Formula, Symmetry, Theory, Result
V3ZrS5Te3, P3m1, r2SCAN+D3(BJ), unit cell volume (12 atoms) 260.2 Å³
Fe2YAsP, No. 42, HISS+SOC, unit cell volume (20 atoms) 281.2 Å³
InCu4Sb, No. 216, MACE-MPA-0 (machine-learned potential), cell volume V 376.6 Å³; number of atoms in the cell 24
Na6AgAuO2, Fm-3m, GGA-PBE, unit-cell volume (40 atoms) 799.5 Å³